Formula	Space group	Case	Theory	Remark	Result
pyrochlore Tm$_2$Ti$_2$O$_7$	-	-	r2SCAN	-	phonon cut-off frequency ν$_{max}$ 831 cm-1; first moment of the normalized phonon density of states 342 cm-1; Debye temperature from the mean phonon frequency 656 K; width of the largest phonon bandgap 92 cm-1; ZPE 63.6 meV/atom; c$_v$ at 298 K 0.390 J g⁻¹ K⁻¹
MgAu$_4$Al	C2/m	(1 1 $\bar{2}$) surface plane, top layer MgAu$_4$Al, then MgAu$_4$Al	r2SCAN	-	mean in-plane tensile surface stress 2.6 N/m
Pd3AuBi	P21/m	-	r2SCAN	-	modulus of rigidity (G) 27.3 GPa; Young's modulus 76.9 GPa; Poisson's ratio 0.41; mass density 13.8 g cm⁻³; modulus of hydrostatic compression 139 GPa; Ranganathan–Ostoja-Starzewski anisotropy index 0.46
CsCe2Se6	Immm	-	r2SCAN+rVV10	-	electric field gradient V$_{zz}$ at Cs -5.07 ×10²¹ V/m²; asymmetry parameter of the electric field gradient at Cs 0.31; magnitude of the Cs quadrupole coupling constant 0.420 MHz; highest zero-field quadrupole resonance frequency of the Cs nuclei 0.089 MHz
ZnHfN$_2$	I4$_1$/amd	-	PBEsol	doubtful: two programs disagree under PBEsol	calculated bandgap 0.97 eV
SnTeSe$_4$	P2/m	300 K	r2SCAN+rVV10	-	cubic anharmonic force as a percentage of the harmonic force at classical thermal displacements 17; percent of heat-carrying phonon scattering due to four-phonon processes 7; off-diagonal contribution to lattice thermal conductivity in percent 4
Lu2CN2O2	P-3m1	-	HSE06	-	calculated bandgap 5.19 eV
SrCa$_4$Rh$_2$	Ima2	-	r2SCAN	-	N(E$_F$) 0.55 per eV per atom
AlC$_3$NS$_2$Cl$_5$	P$\bar{1}$	-	HSE06	-	calculated smallest direct band-gap energy E$_g$,dir 1.41 eV; calculated SOC-corrected band gap 1.41 eV
LaAgTeSe	P2$_1$/c	-	r2SCAN+rVV10	-	electron effective mass m$_n$* (density of states) 0.47 m₀; effective conduction band density of states (300 K) 8.1e+18 per cm³; E$_{CB2}$ − E$_{CB1}$ 0.80 eV; hole effective mass 0.48 m₀; m$_{dh}$* 0.54 m₀; effective density of states in the valence band at 300 K 9.9e+18 per cm³
Ti$_2$NbTe$_6$	C2/m	-	r2SCAN+rVV10	metallic, and in good metals electrons carry most of the heat	Pugh's ratio B/G 1.80; compressional wave velocity 2.89 km s⁻¹; speed of sound (transverse waves) 1.64 km s⁻¹; average sound velocity 1.82 km s⁻¹; θ$_{Debye}$ 178 K; κ$_L$,min 0.37 W/m·K
MgPd$_5$As	P4/mmm	(0 0 1) surface plane, top layer As, then 2 Pd and, on the other side, top layer 2 Pd, then MgPd	r2SCAN	-	average surface energy of the two slab faces 1.48 J/m2; azimuthally averaged mean surface stress (tensile > 0) 1.4 N/m
K$_3$AgO$_2$	Ibam	-	r2SCAN	-	heat of formation -1.05 eV/atom
Hf$_3$Zr	P6$_3$/mmc	-	r2SCAN	-	optical dielectric constant (real part, 633 nm) 3.6; imaginary part of the dielectric function at 633 nm 27
hexagonal Laves phase WBe$_2$	-	-	r2SCAN	-	R(450 nm) 52 %; R(550 nm) 56 %; R(633 nm) 58 %; R(650 nm) 58 %
Ti2Zn3Ga	Pmm2	-	r2SCAN	-	heat of formation -0.32 eV/atom
Ce$_3$SiN$_5$	I4/mcm	-	r2SCAN	-	Bader partial charge averaged over Ce sites 2.02 e; Bader partial charge averaged over Si sites 3.11 e; Bader partial charge averaged over N sites -1.83 e
amorphous Fe52Ni24B12Co12	-	-	r2SCAN	a learned potential made the glass; some cells are partly ordered	phonon heat capacity C$_v$(100 K) in the harmonic approximation 0.236 J g⁻¹ K⁻¹; phonon heat capacity C$_v$(150 K) in the harmonic approximation 0.328 J g⁻¹ K⁻¹; phonon heat capacity C$_v$(200 K) in the harmonic approximation 0.379 J g⁻¹ K⁻¹; phonon heat capacity C$_v$(250 K) in the harmonic approximation 0.410 J g⁻¹ K⁻¹; phonon heat capacity C$_v$(300 K) in the harmonic approximation 0.429 J g⁻¹ K⁻¹; phonon heat capacity C$_v$(400 K) in the harmonic approximation 0.451 J g⁻¹ K⁻¹
TlMn$_3$S$_6$	P$\bar{3}$m1	-	r2SCAN+rVV10	-	μ_0M_s 0.59 T; spin polarisation at the Fermi level 71 %
BaSr2ZnO4	Cmcm	-	r2SCAN	-	average volume of barium atoms by Bader partitioning 24.6 Å3; average volume of strontium atoms by Bader partitioning 16.5 Å3; average volume of zinc atoms by Bader partitioning 10.8 Å3; average volume of oxygen atoms by Bader partitioning 16.3 Å3
GaAs0.625Sb0.375/In0.25Al0.1875Ga0.5625As0.6875Sb0.3125 on InAs0.0625P0.9375(001)	-	-	HSE06 + SOC	-	E$_c$(In$_{0.25}$Al$_{0.1875}$Ga$_{0.5625}$As$_{0.6875}$Sb$_{0.3125}$) - E$_c$(GaAs$_{0.625}$Sb$_{0.375}$) 0.037 eV; E$_v$(GaAs$_{0.625}$Sb$_{0.375}$) - E$_v$(In$_{0.25}$Al$_{0.1875}$Ga$_{0.5625}$As$_{0.6875}$Sb$_{0.3125}$) 0.161 eV; calculated energy gap of GaAs$_{0.625}$Sb$_{0.375}$ 0.612 eV; calculated energy gap of In$_{0.25}$Al$_{0.1875}$Ga$_{0.5625}$As$_{0.6875}$Sb$_{0.3125}$ 0.809 eV
Mn5CoNi	R3m	-	MEAM (force field)	-	shear modulus (VRH average) 49.03 GPa; E$_{Hill}$ 132.8 GPa; c$_{11}$ 237.2 GPa; c$_{12}$ 116.8 GPa; c$_{13}$ 104.8 GPa; c$_{33}$ 240.9 GPa
LaY$_5$S$_6$	C2/m	-	r2SCAN	-	first-neighbor distance r(Y–S) 2.71 angstrom; first-neighbor distance r(La–S) 2.87 angstrom
Ag$_2$AsPS$_4$	P1	300 K	r2SCAN+rVV10	-	cubic anharmonic force as a percentage of the harmonic force at classical thermal displacements 19; percent of heat-carrying phonon scattering due to four-phonon processes 17; off-diagonal contribution to lattice thermal conductivity in percent 11
I-43m Pd16S7(110) on P42/mnm NiF2(100)	-	-	r2SCAN+rVV10 with HSE06 band edges	this method failed a lab check: a barrier's change between two metals on one substrate	Schottky barrier Φ$_n$ 3.24 eV; Schottky barrier Φ$_p$ 2.74 eV
LaPt$_4$CuGa$_2$	C2/m	-	PBEsol	doubtful: it relaxed to a cell whose proportions differ from the given one's by over 8%	heat of formation -0.70 eV/atom
Cr23C6-type Hf$_3$Ni$_{20}$B$_6$	-	-	r2SCAN	-	electric field gradient V$_{zz}$ at B 0.19 ×10²¹ V/m²; asymmetry parameter of the electric field gradient at B 0.00; magnitude of the B quadrupole coupling constant 0.190 MHz; highest zero-field quadrupole resonance frequency of the B nuclei 0.095 MHz
Li$_2$CoCr$_2$O$_6$	C2/m	-	r2SCAN+U	-	magnitude of the Co quadrupole coupling constant 16.2 MHz; highest zero-field quadrupole resonance frequency of the Co nuclei 3.29 MHz; electric field gradient V$_{zz}$ at Cr 4.41 ×10²¹ V/m²; asymmetry parameter of the electric field gradient at Cr 0.50; magnitude of the Cr quadrupole coupling constant 16.0 MHz; highest zero-field quadrupole resonance frequency of the Cr nuclei 8.33 MHz
WCd7As16	I222	-	r2SCAN+rVV10	-	heat of formation 0.03 eV/atom
Ag$_4$CaBi$_2$	R$\bar{3}$m	-	LDA	-	density of states within about 0.2 eV of the Fermi energy 0.202 states/eV per atom
RhSbO$_4$	P2$_1$/c	(0 1 0) surface plane, slab thickness = 6.9 Å	BLYP	doubtful: it includes the strain energy of another functional's geometry	surface formation energy 0.93 J/m2
Nb$_2$V$_3$Mo$_6$	C2/m	-	r2SCAN	-	4d-projected local density of states at the Fermi level per eV per niobium atom 0.54; 3d-projected local density of states at the Fermi level per eV per vanadium atom 0.81; 4d-projected local density of states at the Fermi level per eV per molybdenum atom 0.36